When the (110) rutile TaO2 surface (P4_2/mnm, No. 136) (outermost layer O, subsurface Ta2O2) is calculated with DFT (r2SCAN), the outer atoms move out from slab middle (O) is -0.04 Å.
We ran DFT (LDA) on monoclinic CoCrRhSe4 (Cm, No. 8) (magnetic moments in a 120° spiral) and found that its magnetic moment is 0.00 μB/atom.